r2SCAN gives RbCa3ZnPAs2 [Pmm2] a cell volume of 248.3 Å³ and a number of formula units Z of 1.
vdW-DF2 predicts that rock-salt NaCl [Fm-3m] has a cell volume of 185.0 Å³ and a number of atoms in the cell of 8.
PBEsol gives Cd6HgTe7 [R3m] a conventional cell volume (hexagonal axes, 42 atoms) of 1440 Å³.
PET-MAD-S 1.6 (machine-learned potential) predicts that KNa3Ga6 [I4mm] has a conventional cell volume (20 atoms) of 483.6 Å³ and a volume per atom of 24.18 Å³.
PBEsol predicts that Pt2Mo-type MoNi2 [Immm] has a volume of the conventional unit cell of 71.30 Å³, a number of formula units Z of 2 and a volume per atom of 11.88 Å³.
r2SCAN gives LaSe2F [P-1] a conventional cell volume of 191.4 Å³, a number of atoms in the cell of 8 and a volume per atom of 23.93 Å³.
AM05 predicts that HfO2 [P42/nmc] has a unit cell volume (Z = 2) of 65.63 Å³.
PBE gives defect chalcopyrite CdGa2S4 [I-4] a cell volume (14 atoms) of 329.5 Å³ and a volume per atom of 23.53 Å³.
r2SCAN predicts that KNaCuAs [Amm2] has a volume of the unit cell (16 atoms) of 398.6 Å³.
vdW-DF-cx gives Sn3Si2GeN8 [Cm] a cell volume V (28 atoms) of 312.5 Å³ and a volume per atom of 11.16 Å³.
r2SCAN gives Sc3Sn4B [P-1] a cell volume (Z = 6) of 998.9 Å³.
MACE-MPA-0 (machine-learned potential) predicts that NiSnSb [R-3m] has a cell volume V (hexagonal axes, Z = 6) of 390.2 Å³.
r2SCAN gives TaCoNi2 [Amm2] a unit cell volume (Z = 4) of 189.9 Å³.
PET-OMat-S+D3(BJ) (machine-learned potential) gives CdZn4SeTe4 [R3m] a unit cell volume (hexagonal axes, 30 atoms) of 848.7 Å³.
r2SCAN+rVV10 gives CaSbCl6 [C2/m] a unit-cell volume of 441.4 Å³ and a number of atoms in the cell of 16.
r2SCAN predicts that YBi2O4Br [P4/mmm] has a unit cell volume of 139.4 Å³ and a number of atoms in the cell of 8.
r2SCAN predicts that Hf3Co8Pd [R3m] has a cell volume (hexagonal axes, 36 atoms) of 479.9 Å³ and a volume per atom of 13.33 Å³.
LAK predicts that Ba2ZnP2 [Ibam] has a unit cell volume of 589.4 Å³, a number of atoms in the cell of 20 and a volume per atom of 29.47 Å³.
PET-OMat-S (machine-learned potential) gives AlGaSb2O8 [P2] a unit cell volume of 128.3 Å³, a number of formula units Z of 1 and a volume per atom of 10.69 Å³.
PET-MAD-S 1.6 (machine-learned potential) predicts that β-Ga2O3 [C2/m] has a cell volume (20 atoms) of 210.1 Å³.
SevenNet-l3i5 (machine-learned potential) gives MgZn2O3 [Cm] a unit-cell volume (24 atoms) of 296.6 Å³.
PBE predicts that GaN has a volume of the unit cell of 47.57 Å³, a number of formula units Z of 2 and a volume per atom of 11.89 Å³.
r2SCAN predicts that Ba5As2Te2 [C2/m] has a volume of the unit cell of 849.8 Å³ and a number of atoms in the cell of 18.
PBEsol predicts that Ga6Al2N5Sb3 [R3m] has a volume of the unit cell (hexagonal axes, Z = 3) of 780.7 Å³ and a volume per atom of 16.27 Å³.
r2SCAN gives HfNb3Se6 [R-3] a cell volume (hexagonal axes, Z = 6) of 1451 Å³ and a volume per atom of 24.18 Å³.
r2SCAN predicts that Hf4PdZn3 [P4/mmm] has a unit cell volume (Z = 1) of 142.2 Å³.
SevenNet-l3i5 (machine-learned potential) predicts that Ca2NbSnO6 [P4/mmm] has a unit cell volume of 134.8 Å³ and a number of atoms in the cell of 10.
r2SCAN gives Al3P2As [Imm2] a conventional cell volume (Z = 2) of 256.0 Å³ and a volume per atom of 21.33 Å³.
r2SCAN gives Ag3AsBr6 [R-3] a unit cell volume (hexagonal axes) of 817.5 Å³ and a number of formula units Z of 3.
r2SCAN predicts that Y3Mn3Zn2N2 [R-3m] has a unit cell volume (hexagonal axes) of 1022 Å³ and a number of atoms in the cell of 60.
PBEsol predicts that Au2AsBi [I-42d] has a unit cell volume of 388.1 Å³ and a number of atoms in the cell of 16.
r2SCAN predicts that CaNi2Ga [P63/mmc] has a cell volume (Z = 2) of 142.1 Å³ and a volume per atom of 17.77 Å³.